cubic SnGe7 (space group P-43m, no. 215), Ga at infinite dilution by r2SCAN meta-GGA (remark: it replaces Sn) => heat of solution ΔH_sol at the solubility limit -0.20 eV, solute misfit volume -12.0 Å³ per solute atom
tetragonal CoNiSi4 (space group P4/mmm, no. 123), dilute boron substituting for silicon (B_Si) by r2SCAN meta-GGA => heat of solution ΔH_sol at the solubility limit 1.57 eV, solute misfit volume -5.7 Å³ per solute atom
beta-Mn-type Mo3Al2C, dilute oxygen substituting for carbon (O_C) by r2SCAN meta-GGA => heat of solution ΔH_sol at the solubility limit 3.55 eV, solute misfit volume -0.1 Å³ per solute atom
hexagonal Ti5NiSb3 (space group P63/mcm, no. 193), Al at infinite dilution by r2SCAN meta-GGA (remark: it replaces Ni) => heat of solution ΔH_sol at the solubility limit -0.01 eV, solute misfit volume 4.3 Å³ per solute atom
D019 Mn3Ga, Al at infinite dilution by r2SCAN meta-GGA (remark: it replaces Ga) => heat of solution ΔH_sol at the solubility limit 0.09 eV, solute misfit volume -0.1 Å³ per solute atom
L12 Cu3Ag (space group Pm-3m), dilute Ca solute by r2SCAN meta-GGA (remark: it replaces Cu) => heat of solution ΔH_sol at the solubility limit 1.52 eV, solute misfit volume 15.2 Å³ per solute atom
Cu2GeTe3 (space group Imm2), dilute P solute by r²SCAN+rVV10 (remark: it replaces Te) => heat of solution ΔH_sol at the solubility limit 0.09 eV, solute misfit volume -21.6 Å³ per solute atom
rhombohedral Ca2RhCu3 (space group R-3m, no. 166), Sn at infinite dilution by r2SCAN meta-GGA (remark: it replaces Cu) => heat of solution ΔH_sol at the solubility limit 0.91 eV, solute misfit volume 13.9 Å³ per solute atom
tetragonal HfNi4P2 (space group P42/mnm, no. 136), Te at infinite dilution by r2SCAN meta-GGA (remark: it replaces P) => heat of solution ΔH_sol at the solubility limit 1.78 eV, solute misfit volume 12.1 Å³ per solute atom
Cr2AlC MAX phase (space group P63/mmc, no. 194), Te at infinite dilution by r2SCAN meta-GGA (remark: it replaces Al) => heat of solution ΔH_sol at the solubility limit 2.32 eV, solute misfit volume 6.2 Å³ per solute atom
cubic BaIrP (space group P213, no. 198), Mn at infinite dilution by r2SCAN meta-GGA (remark: it replaces Ir) => heat of solution ΔH_sol at the solubility limit 1.19 eV, solute misfit volume 4.6 Å³ per solute atom, magnetic moment m of the solute 3.6 μ_B
TaPd (space group P4/nmm), dilute Sn solute by r2SCAN meta-GGA (remark: it replaces Ta) => heat of solution ΔH_sol at the solubility limit 0.32 eV, solute misfit volume 1.3 Å³ per solute atom
rhombohedral ScRh3Si7 (space group R-3c, no. 167), Ir at infinite dilution by r2SCAN meta-GGA (remark: it replaces Rh) => heat of solution ΔH_sol at the solubility limit 0.01 eV, solute misfit volume 0.6 Å³ per solute atom
cubic ScCo3C (space group Pm-3m, no. 221), Cu at infinite dilution by r2SCAN meta-GGA (remark: it replaces Co) => heat of solution ΔH_sol at the solubility limit 0.74 eV, solute misfit volume 3.9 Å³ per solute atom
orthorhombic SrPtIn (space group Pnma, no. 62), Mn at infinite dilution by r2SCAN meta-GGA (remark: it replaces In) => heat of solution ΔH_sol at the solubility limit 0.33 eV, solute misfit volume -4.4 Å³ per solute atom, magnetic moment m of the solute 4.3 μ_B
Ti2AlC MAX phase (space group P63/mmc, no. 194), W at infinite dilution by r2SCAN meta-GGA (remark: it replaces Ti) => heat of solution ΔH_sol at the solubility limit 0.15 eV, solute misfit volume -3.9 Å³ per solute atom
orthorhombic FePd2Se2 (space group Ibam, no. 72), Mn at infinite dilution by r2SCAN meta-GGA (remark: it replaces Pd) => heat of solution ΔH_sol at the solubility limit 0.44 eV, solute misfit volume 3.1 Å³ per solute atom, magnetic moment m of the solute 4.0 μ_B
CdI2-type HfTe2, Sn at infinite dilution by r²SCAN+rVV10 (remark: it replaces Hf) => heat of solution ΔH_sol at the solubility limit 0.54 eV, solute misfit volume 6.8 Å³ per solute atom
hexagonal Zr5Pb3S (space group P63/mcm, no. 193), Cu at infinite dilution by r2SCAN meta-GGA (remark: it replaces S) => heat of solution ΔH_sol at the solubility limit -0.39 eV, solute misfit volume -0.5 Å³ per solute atom
tetragonal Sr2Bi2Ti2OF2 (space group I4/mmm, no. 139), Si at infinite dilution by r2SCAN meta-GGA (remark: it replaces Bi) => heat of solution ΔH_sol at the solubility limit 1.70 eV, solute misfit volume -10.0 Å³ per solute atom
L12 FeNi3 (space group Pm-3m), dilute Ti solute by r2SCAN meta-GGA (remark: it replaces Fe) => heat of solution ΔH_sol at the solubility limit 0.49 eV, solute misfit volume 2.9 Å³ per solute atom, magnetic moment m of the solute -0.2 μ_B